Simulation summary

r2SCAN gives Al2 Cr3 S8 Sc1 (No. 166) a cell volume (hexagonal axes, Z = 3) of 787.5 Å³ and a volume per atom of 18.75 Å³.

PET-OMat-S (machine-learned potential) predicts that Ag1 Cr1 Pd2 (No. 123) has a volume of the unit cell of 62.54 Å³, a number of formula units Z of 1 and a volume per atom of 15.63 Å³.

r2SCAN+U predicts that Ba1 Co1 Lu2 O5 (No. 62) has a conventional cell volume (36 atoms) of 477.0 Å³ and a volume per atom of 13.25 Å³.

r2SCAN predicts that Cd1 Hf7 Sn2 Ti2 (No. 123) has a conventional cell volume (Z = 1) of 247.6 Å³.

r2SCAN predicts that RaCu2 (P6/mmm) has a unit cell volume (Z = 1) of 78.03 Å³.

PBEsol predicts that Hf5Mo (Cmmm) has a unit-cell volume (12 atoms) of 245.0 Å³ and a volume per atom of 20.42 Å³.

HSEsol gives Ca1 Ge4 Mn4 Sr1 (No. 65) a cell volume V of 403.8 Å³ and a number of formula units Z of 2.

PBEsol predicts that CaIn2SiGe (I4mm) has a volume of the unit cell (Z = 2) of 235.2 Å³.

PBEsol gives N1 P1 Ru1 (No. 31) a unit cell volume (6 atoms) of 67.76 Å³ and a volume per atom of 11.29 Å³.

SevenNet-0 (machine-learned potential) gives Ge2 Si1 Te8 Zr1 (No. 12) (remark: doubtful: it relaxed to a cell whose proportions differ from the given one's by over 8%) a cell volume (Z = 2) of 728.6 Å³.

SevenNet-l3i5+D3(BJ) (machine-learned potential) gives gamma-Ge3N4 (Fd-3m) a unit cell volume (56 atoms) of 563.8 Å³.

r2SCAN predicts that Al1 Ba2 Mn1 N3 (No. 64) has a conventional cell volume of 1004 Å³ and a number of formula units Z of 8.

PBE predicts that Al1 Cu1 (No. 221) has a volume of the unit cell of 26.96 Å³ and a number of atoms in the cell of 2.

PBEsol predicts that Ba1 Cd1 F1 P1 (No. 129) has a cell volume (Z = 2) of 172.8 Å³ and a volume per atom of 21.60 Å³.

r2SCAN+U predicts that Ag1 Ca2 Ni2 O12 V3 (No. 142) has a unit cell volume of 1904 Å³ and a number of formula units Z of 8.

PBEsol predicts that Sb2Te3 (C2/c) has a unit cell volume (Z = 4) of 621.0 Å³.

r2SCAN+rVV10 gives Ta9IrSb2 (P-4m2) a volume of the unit cell (24 atoms) of 425.3 Å³.

PET-OMat-S (machine-learned potential) predicts that Cl4 Li3 Na1 (No. 221) has a unit cell volume of 150.4 Å³, a number of formula units Z of 1 and a volume per atom of 18.80 Å³.

r2SCAN+rVV10 gives C2 F2 Ge5 (No. 2) a cell volume V (Z = 8) of 1282 Å³.

HSE06 predicts that Ba2 O6 Pb1 Te1 (No. 12) has a unit-cell volume (Z = 2) of 323.8 Å³.

PBEsol gives Al3 Co1 Ni1 Rh1 (No. 156) a unit cell volume of 72.90 Å³, a number of atoms in the cell of 6 and a volume per atom of 12.15 Å³.

r2SCAN+rVV10 gives I4 K10 O3 (No. 139) a unit cell volume (34 atoms) of 1051 Å³ and a volume per atom of 30.90 Å³.

r2SCAN gives Al2 Pt5 Sc1 (No. 139) a unit cell volume (16 atoms) of 241.9 Å³.

PBEsol predicts that Ca2 Mg1 Se3 (No. 164) has a unit cell volume of 141.2 Å³ and a number of formula units Z of 1.